DFT results

Crystal & Symmetry & Functional & Result \\
\hline
CeAg₈Se₆ (cerium silver selenide) & No. 148 & r2SCAN & unit cell volume (hexagonal axes, Z = 3) 1050 Å³ \\
rock salt ThN & - & PBEsol & unit cell volume 134.8 Å³; number of formula units Z 4; volume per atom 16.85 Å³ \\